Simulation summary

compound & space group & system & theory & remark & result \\
\hline
tetragonal Sr2MgCu3As4 & P-4m2, #115 & - & r2SCAN & - & Sr 4d PDOS at EF (states/eV/Sr atom) 0.081; Cu 3d PDOS at EF (states/eV/Cu atom) 0.093; As 4s PDOS at EF (states/eV/As atom) 0.020; As 4p PDOS at EF (states/eV/As atom) 0.20 \\
tetragonal Nb2Pd9Te & P4/mmm, #123 & - & r2SCAN & - & shear modulus G 54.4 GPa; elastic modulus (E) 147 GPa; lateral contraction ratio ν 0.35; crystallographic density Dx 11 g cm⁻³; modulus of hydrostatic compression 163 GPa; universal anisotropic index 0.50 \\
IrAsTe & Pmn21 & (100) surface, 17.7 Å film & revTPSS & - & work function Φ 4.84 eV \\
orthorhombic BaZn2(BO3)2 & P212121, #19 & - & HSE06 & - & theoretical energy band gap 5.21 eV \\
tetragonal Pd2CuGa & P4/mmm, #123 & - & PBEsol & without LO-TO splitting & ω_max(Γ) 232 1/cm \\
Ag2NiRhF8 & P2/m & - & r2SCAN+U & - & Ag magnetic moment -0.23 μB; Ni magnetic moment 1.69 μB; Rh magnetic moment -0.14 μB \\
Mg3Pt5 & Pbam & - & r2SCAN & - & 400–700 nm absorption cross section per volume of a sphere in water in the small-particle limit 16 μm²/μm³; 700–1350 nm absorption cross section per volume of a sphere in water in the small-particle limit 3.8 μm²/μm³ \\
ZrAl3-type Pd3In & - & uniaxially strained by +2% along [001] & PBEsol & - & lowest zone-center optical phonon frequency (negative if imaginary) 100.1 1/cm \\